LDA gives Ir4S3OCl4 in P3m1 a unit cell volume (12 atoms) of 212.9 Å³ and a volume per atom of 17.74 Å³.
PBEsol predicts that TiRu2Pt2Al3 in P4mm has a volume of the unit cell (Z = 1) of 111.7 Å³.
PBE predicts that CsBa2PtAu2 in Cmcm has a unit cell volume of 843.6 Å³ and a number of formula units Z of 4.
PBEsol gives PtPN3 in Amm2 a cell volume V (10 atoms) of 152.9 Å³.
PBEsol predicts that La2Mo2C3 in C2/m has a unit cell volume of 224.0 Å³, a number of formula units Z of 2 and a volume per atom of 16.00 Å³.
r2SCAN+rVV10 predicts that TlBO3 in C2/c has a volume of the unit cell of 648.0 Å³, a number of formula units Z of 12 and a volume per atom of 10.80 Å³.
r2SCAN gives Fe2NiSi6 in Cmmm a volume of the conventional unit cell of 227.2 Å³ and a number of formula units Z of 2.
HISS gives Sr2Cu2SiGe in P-6m2 a unit cell volume of 140.0 Å³ and a number of formula units Z of 1.
r2SCAN gives SrGa2Al in Pnma a cell volume V (16 atoms) of 364.8 Å³ and a volume per atom of 22.80 Å³.
r2SCAN+D4 gives Bi2Te3 in R-3c a cell volume V (hexagonal axes, 30 atoms) of 1137 Å³.
r2SCAN predicts that Rh3IrCu in P-1 has a unit-cell volume (Z = 2) of 134.8 Å³ and a volume per atom of 13.48 Å³.
HSE06 gives LaScO3 in P-6m2 a unit cell volume of 92.42 Å³, a number of formula units Z of 1 and a volume per atom of 18.48 Å³.
r2SCAN gives RaPdO3 in P6_3mc a cell volume V of 158.1 Å³ and a number of atoms in the cell of 10.
r2SCAN gives MgAl2Zr7N11 in Cm a volume of the conventional unit cell of 1530 Å³ and a number of atoms in the cell of 126.
PBEsol gives Hf5ScFeSb2 in Amm2 a unit cell volume (Z = 2) of 362.6 Å³.
r2SCAN+rVV10 predicts that GeO2 in P41212 has a conventional cell volume of 167.9 Å³ and a number of formula units Z of 4.
rMS-RPBEl predicts that ordered Pd2In0.5Ga2.5 in Cm has a conventional cell volume of 338.1 Å³ and a number of atoms in the cell of 20.
PBEsol predicts that ordered Sn0.125Si0.875 in P-4m2 has a cell volume V of 172.5 Å³ and a number of atoms in the cell of 8.
r2SCAN gives Au2HgSnS2Te2 in Fmm2 a unit cell volume (Z = 4) of 914.4 Å³.
PET-OMAD-S (machine-learned potential) gives AuAg in P-6m2 a unit cell volume (2 atoms) of 33.52 Å³.
r2SCAN predicts that CaFe2O4 in Pnma has a unit cell volume (Z = 4) of 295.7 Å³.
PBEsol predicts that ZrMoCN in R3m has a conventional cell volume (hexagonal axes) of 132.2 Å³ and a number of formula units Z of 3.
PBEsol predicts that L12 AuCu3 has a cell volume V of 51.00 Å³ and a number of formula units Z of 1.
PET-OMat-S (machine-learned potential) predicts that FePd2Pt in Pmmm has a cell volume of 56.66 Å³, a number of atoms in the cell of 4 and a volume per atom of 14.17 Å³.